| crystal | space group | system | functional | remark | result |
|---|---|---|---|---|---|
| ordered In0.8Ga0.2Sb | Imm2 | - | PBEsol | - | lowest zone-centre optic mode frequency (negative when imaginary) 35.00 1/cm |
| V6Pd2CuAu | Amm2 | -2% uniaxial deformation along [001] | PBEsol | - | lowest zone-centre optic mode frequency (negative when imaginary) 66.32 1/cm |
| Al4N3P | Cm | strained +0.75% in shear between [010] and [100] | PET-OMat-S (machine-learned potential) | - | lowest zone-centre optic mode frequency (negative when imaginary) 150.3 1/cm |
| palladium diselenide | Pa-3 | at p = 4 GPa | SG4 | - | lowest zone-centre optic mode frequency (negative when imaginary) 52.20 1/cm |
| C2ClNO | P-1 | at p = 1.5 GPa | HSE06+D3(BJ) | - | lowest zone-centre optic mode frequency (negative when imaginary) 72.14 1/cm |
| L12 Pt3Sn | Pm-3m | +1% biaxial strain in the (111) plane | LDA | - | lowest zone-centre optic mode frequency (negative when imaginary) 84.35 1/cm |
| Na2YBiO4 | P2/m | at p = 2.5 GPa | PBEsol | - | lowest zone-centre optic mode frequency (negative when imaginary) 77.11 1/cm; average high-frequency dielectric constant 4.550; n∞ (orientational average) 2.133 |
| Zr2Al | P-62m | - | r2SCAN | - | lowest zone-centre optic mode frequency (negative when imaginary) 140.0 1/cm |
| zinc zirconate | R-3 | - | r2SCAN | - | lowest zone-centre optic mode frequency (negative when imaginary) 124.5 1/cm; average high-frequency dielectric constant 4.521; n∞ (orientational average) 2.126; Δn (ne − no) -0.145 |
| AuRhO2 | P63/mmc | - | LDA | - | lowest zone-centre optic mode frequency (negative when imaginary) 43.13 1/cm |
| Sr2AuPd3Ga4 | P-4m2 | - | PET-OMat-S (machine-learned potential) | - | lowest zone-centre optic mode frequency (negative when imaginary) 30.32 1/cm |
| In5PSb4 | R3m | - | PET-OMat-S (machine-learned potential) | - | lowest zone-centre optic mode frequency (negative when imaginary) 19.13 1/cm |
| Al2AsPSe8 | P1 | constrained to the Sc2AsPSe8 lattice | rVV10 | - | lowest zone-centre optic mode frequency (negative when imaginary) 29.18 1/cm |
| GaAlNP | R3m | (0001) in-plane biaxial strain of +0.5% | PBEsol | - | lowest zone-centre optic mode frequency (negative when imaginary) 115.9 1/cm |
| Pt2CdGa2 | P-3m1 | - | PET-OMat-S (machine-learned potential) | - | lowest zone-centre optic mode frequency (negative when imaginary) 68.97 1/cm |
| Sn4CO | P2/m | - | HSE06 | - | lowest zone-centre optic mode frequency (negative when imaginary) -193.0 1/cm |
| chalcopyrite zinc tin antimonide | - | (001) in-plane biaxial strain of +2.4% | PBEsol | - | lowest zone-centre optic mode frequency (negative when imaginary) 44.49 1/cm |
| tetragonal iron hemiboride | - | - | HISS | - | lowest zone-centre optic mode frequency (negative when imaginary) -163.9 1/cm |
| strontium dioxide | Immm | at p = 5 GPa | PBEsol | - | lowest zone-centre optic mode frequency (negative when imaginary) 199.7 1/cm |
| Ti6CoCu | I4/mmm | - | EAM (force field) | - | lowest zone-centre optic mode frequency (negative when imaginary) 103.3 1/cm |
| KAsS2 | P-3m1 | - | HISS | - | lowest zone-centre optic mode frequency (negative when imaginary) -141.7 1/cm |
| RbNa2CuO2 | I4/mmm | - | SevenNet-l3i5 (machine-learned potential) | - | lowest zone-centre optic mode frequency (negative when imaginary) -27.62 1/cm |
| ordered Ga0.75Al0.25As0.5Sb0.5 | Pmm2 | - | PET-OMat-S (machine-learned potential) | - | lowest zone-centre optic mode frequency (negative when imaginary) 50.83 1/cm; mean phonon thermal conductivity κph at a temperature of 300 K 18.34 W/(m·K); average lattice thermal conductivity of the isotopically pure crystal at 300 K 18.61 W/(m·K) |
| MgRu2Al3 | P4/mmm | - | r2SCAN | - | lowest zone-centre optic mode frequency (negative when imaginary) 117.8 1/cm |
| SnGeSe4 | C2 | -3% uniaxial strain along [100], other dimensions held | PBEsol | - | lowest zone-centre optic mode frequency (negative when imaginary) 39.64 1/cm |
| Ga3BP4 | Pmm2 | - | PBEsol | - | lowest zone-centre optic mode frequency (negative when imaginary) 92.72 1/cm; mean phonon thermal conductivity κph at a temperature of 300 K 40.56 W/(m·K); average lattice thermal conductivity of the isotopically pure crystal at 300 K 42.21 W/(m·K) |
| YCoAl2 | Cmcm | +1% uniaxial deformation along [100] | PET-OMat-S (machine-learned potential) | - | lowest zone-centre optic mode frequency (negative when imaginary) 113.7 1/cm |
| RuAuZn2 | P4/mmm | - | r2SCAN | - | lowest zone-centre optic mode frequency (negative when imaginary) 100.7 1/cm; phonon resistivity ρph perpendicular to c at T = 300 K 5.137 uOhm cm; phonon-induced electrical resistivity in the c direction at 300 K 12.11 uOhm cm; λep 0.147; electron mean free path (EMFP) at 300 K 20.20 nm |
| PbCdSn2Se4 | C2/m | (010) in-plane biaxial strain of -1.5% | PET-OMat-S (machine-learned potential) | - | lowest zone-centre optic mode frequency (negative when imaginary) 22.18 1/cm |
| Ti3WZn2 | P4/mmm | - | PET-MAD-S 1.6 (machine-learned potential) | - | lowest zone-centre optic mode frequency (negative when imaginary) 105.0 1/cm |
| LaBrI2 | Cmcm | - | rVV10 | - | lowest zone-centre optic mode frequency (negative when imaginary) 47.45 1/cm |
| PtCu2Al | P4/mmm | - | EAM (force field) | doubtful: it relaxed to a cell whose proportions differ from the given one's by over 8% | lowest zone-centre optic mode frequency (negative when imaginary) 122.4 1/cm |